Simulation summary

Task: estimate the r²SCAN+rVV10 result for monoclinic NiMnSnSe3 [P2_1/m].
Answer: hull distance 98 meV atom⁻¹, cohesive energy (E_coh) 3.82 eV atom⁻¹, DOS at the Fermi level 0.35 per eV per atom, bare Sommerfeld coefficient 4.98 mJ/(mol K²), ρ 5.94 g/cm^3 and energy of formation including the spin-orbit interaction -0.488 eV atom⁻¹

Task: estimate the r2SCAN result for La3Y5S8 [R-3m].
Answer: hull distance 12 meV atom⁻¹, cohesive energy (E_coh) 5.82 eV atom⁻¹, DOS at the Fermi level 0.48 per eV per atom, bare Sommerfeld coefficient 17.9 mJ/(mol K²) and ρ 5.11 g/cm^3

Q: What does r2SCAN give for TaNb2Pt3 [Pmma]?
A: The hull distance is 0.0 meV atom⁻¹, the cohesive energy (E_coh) is 7.03 eV atom⁻¹, the DOS at the Fermi level is 0.44 per eV per atom, the bare Sommerfeld coefficient is 6.30 mJ/(mol K²), the ρ is 16.3 g/cm^3 and the energy of formation including the spin-orbit interaction is -0.713 eV atom⁻¹.

Task: estimate the r2SCAN result for FeNi5As [P4/mmm].
Answer: hull distance 43 meV atom⁻¹, cohesive energy (E_coh) 4.54 eV atom⁻¹, DOS at the Fermi level 0.31 per eV per atom, bare Sommerfeld coefficient 5.11 mJ/(mol K²) and ρ 8.48 g/cm^3